Li8In3 (R-3m) by r2SCAN+rVV10 → unit cell volume (hexagonal axes) 599.6 Å³, number of formula units Z 3